DFT results

crystal; symmetry; method; density of states at the Fermi level [per eV per atom]
As3BaSr; Cmmm; r2SCAN+rVV10; 0.40
PRuSc; P-62m; r²SCAN; 0.30
GaLa5Pd2; I4/mcm; r²SCAN; 0.60
Pb5Sc6; Ibam; r²SCAN; 0.62
Co5PtS8; F-43m; r²SCAN; 0.36
Ga2MnY; Cmcm; r²SCAN; 0.49
Er5Ni2Te2; Cmcm; r²SCAN; 0.78
AsFRuSr; P4/nmm; r²SCAN; 0.20
FeIrRh; I4mm; r²SCAN; 0.96
La3Pt4Zn2; C2/m; r²SCAN; 0.57
Al5Ba4SnSr; P-6m2; r²SCAN; 0.24
CaInPd4Sn2; R-3m; r²SCAN; 0.33